Calculated properties

According to r²SCAN+rVV10 shifted to the HSE06 gap, Pu$_{2}$O$_{2}$BrCl [P4mm, no. 99] has a computed blueshift of the absorption onset from the bandgap of 0.04 eV, a photon energy hν at the 10 per micron onset of direct absorption of 2.94 eV, a direct optical absorption coefficient α at λ = 589 nm of 0.00 per μm and an ideal solar cell efficiency for a 0.5 μm thick absorber with direct absorption only of 9.0 %. According to r²SCAN shifted to the HSE06 gap, NbVCo$_{2}$Si$_{2}$ (niobium vanadium cobalt silicide) [Pm, no. 6] has a computed blueshift of the absorption onset from the bandgap of 0.46 eV, a photon energy hν at the 10 per micron onset of direct absorption of 2.25 eV, a direct optical absorption coefficient α at λ = 589 nm of 4.2 per μm and an ideal solar cell efficiency for a 0.5 μm thick absorber with direct absorption only of 18.9 %.